{"compound": "YNiZn₃", "space_group": "P2₁/m", "method": "r2SCAN", "electric field gradient V_zz at Y [×10²¹ V/m²]": -6.52, "quadrupole asymmetry parameter for yttrium": 0.81, "electric field gradient V_zz at Ni [×10²¹ V/m²]": 1.27, "quadrupole asymmetry parameter for nickel": 0.78, "absolute value of the nuclear quadrupole coupling constant of nickel [MHz]": 4.96, "position of the highest-frequency peak in the nickel NQR spectrum [MHz]": 2.72}
{"compound": "Cs₂GeF₂Cl₄", "space_group": "I4/mmm", "system": "+2% equibiaxial strain in (001)", "method": "DD-PBE0", "calculated energy band gap [eV]": 6.95}